{"compound": "O5SeY2", "space_group": "Aem2, no. 39", "method": "r2SCAN+D3(BJ)", "unit cell volume [Å³]": 911.0, "number of formula units Z": 8, "volume per atom [Å³]": 14.23}
{"compound": "MoS2Se2W", "space_group": "P-6m2, no. 187", "method": "rev-vdW-DF2", "unit cell volume [Å³]": 117.1, "number of formula units Z": 1, "volume per atom [Å³]": 19.51}
{"compound": "P2RuSc6", "space_group": "P-62m, no. 189", "method": "r2SCAN", "unit cell volume (9 atoms) [Å³]": 173.4}
{"compound": "Ba4Hf3O12Zr", "space_group": "P4/mmm, no. 123", "method": "r2SCAN", "unit cell volume [Å³]": 293.0, "number of atoms in the cell": 20, "volume per atom [Å³]": 14.65}
{"compound": "thortveitite-type cadmium pyroarsenate", "method": "MACE-MPA-0 (machine-learned potential)", "unit cell volume [Å³]": 319.7, "number of formula units Z": 2}
{"compound": "Mo2Tc3N3", "space_group": "P-6m2", "method": "r2SCAN", "unit cell volume [Å³]": 88.08, "number of atoms in the cell": 8}
{"compound": "CaLi2O4Ti", "space_group": "I-42m, no. 121", "method": "HSE06", "unit cell volume (16 atoms) [Å³]": 179.2, "volume per atom [Å³]": 11.20}
{"compound": "AuBiO6Sr2", "space_group": "C2/m, no. 12", "method": "PBEsol", "unit cell volume [Å³]": 301.0, "number of atoms in the cell": 20, "volume per atom [Å³]": 15.05}
{"compound": "Cd2InPt9", "space_group": "P-3m1, no. 164", "method": "PET-OMAD-S (machine-learned potential)", "unit cell volume [Å³]": 189.5, "number of formula units Z": 1}
{"compound": "HoO6Sr2V", "space_group": "Fm-3m, no. 225", "method": "PBE+U", "unit cell volume [Å³]": 549.2, "number of atoms in the cell": 40}
{"compound": "Tm4Ir3Pt9", "space_group": "Pm-3m", "method": "r2SCAN", "unit cell volume (32 atoms) [Å³]": 527.0}
{"compound": "Ta2W", "space_group": "P-3m1, no. 164", "method": "PET-OMat-S (machine-learned potential)", "unit cell volume [Å³]": 52.40, "number of formula units Z": 1, "volume per atom [Å³]": 17.47}
{"compound": "Cd7Se5Te2", "space_group": "R-3m, no. 166", "method": "PBEsol", "unit cell volume (hexagonal axes, Z = 3) [Å³]": 990.8}
{"compound": "ScAl2B4", "space_group": "R-3m", "method": "r2SCAN", "unit cell volume (hexagonal axes, Z = 3) [Å³]": 216.1}
{"compound": "BeCu2F8Mg", "space_group": "P-1, no. 2", "method": "r2SCAN", "unit cell volume [Å³]": 122.5, "number of formula units Z": 1}
{"compound": "Al3C3Mo4Ti2", "space_group": "C2/c, no. 15", "method": "r2SCAN", "unit cell volume (48 atoms) [Å³]": 638.4}
{"compound": "nickel trialuminide (NiAl3)", "space_group": "Pmmm, no. 47", "method": "PBEsol", "unit cell volume [Å³]": 55.56, "number of atoms in the cell": 4}
{"compound": "AsBiLa4PTe", "space_group": "P2/m, no. 10", "method": "PBEsol", "unit cell volume (8 atoms) [Å³]": 244.6}
{"compound": "ZrNbIn", "space_group": "I4mm", "method": "r2SCAN", "unit cell volume (6 atoms) [Å³]": 125.0}
{"compound": "In3La5", "space_group": "P63/mcm, no. 193", "method": "PBE", "remark": "doubtful: it relaxed to a cell whose proportions differ from the given one's by over 8%", "unit cell volume [Å³]": 545.3, "number of formula units Z": 2, "volume per atom [Å³]": 34.08}
{"compound": "GeSiCSn", "space_group": "P3m1", "method": "PBEsol", "unit cell volume (12 atoms) [Å³]": 208.5}
{"compound": "AlBCdO4", "space_group": "Pnma, no. 62", "method": "r2SCAN+rVV10", "unit cell volume [Å³]": 276.4, "number of atoms in the cell": 28}
{"compound": "As3Ba", "space_group": "C2/m, no. 12", "method": "MACE-MPA-0 (machine-learned potential)", "unit cell volume (Z = 4) [Å³]": 452.9}
{"compound": "NaInO2", "space_group": "R-3m", "method": "LDA", "unit cell volume (hexagonal axes) [Å³]": 143.5, "number of atoms in the cell": 12}
{"compound": "GeMo6Si2", "space_group": "P-62m, no. 189", "method": "PBEsol", "unit cell volume [Å³]": 131.3, "number of atoms in the cell": 9}
{"compound": "Al3As6Ga4Sb", "space_group": "R3m, no. 160", "method": "SevenNet-l3i5+D3(BJ) (machine-learned potential)", "unit cell volume (hexagonal axes) [Å³]": 1000, "number of atoms in the cell": 42, "volume per atom [Å³]": 23.81}
{"compound": "C4H12CuN2O4", "space_group": "P21/c, no. 14", "method": "SevenNet-0+D3(BJ) (machine-learned potential)", "unit cell volume (Z = 2) [Å³]": 389.2}
{"compound": "iron pyrite (FeS2)", "method": "PET-MAD-S 1.6 (machine-learned potential)", "unit cell volume (12 atoms) [Å³]": 157.5, "volume per atom [Å³]": 13.13}
{"compound": "Ni2P2YZr", "space_group": "P63/mmc, no. 194", "method": "r2SCAN", "unit cell volume [Å³]": 189.0, "number of formula units Z": 2}
{"compound": "ordered AlP0.75Sb0.25", "space_group": "Amm2, no. 38", "method": "WC", "unit cell volume (16 atoms) [Å³]": 359.1}
{"compound": "Co2Hf5Zr", "space_group": "Cm, no. 8", "method": "r2SCAN+rVV10", "unit cell volume [Å³]": 303.5, "number of formula units Z": 2}
{"compound": "indium antimonide-I", "method": "PBEsol", "unit cell volume [Å³]": 274.4, "number of atoms in the cell": 8}